* Mg2SiTe4 (space group I-4): G0W0 with spin-orbit coupling computed Eg 2.46 eV
* cristobalite-type BPO4, (001)-plane biaxial strain: +1.5%: PBEsol electron band mass 0.58 m_0